crystal	space group	functional	elastic constant C44 [GPa]	Poisson's ratio (Voigt–Reuss–Hill average)	polycrystalline longitudinal sound velocity [km s⁻¹]	speed of sound (shear waves, polycrystal) [km s⁻¹]	Debye temperature Θ_D from the average sound velocity [K]
YNaK2I6	R3	PET-MAD-S 1.6 (machine-learned potential)	5.30	0.346	2.295	1.115	106.1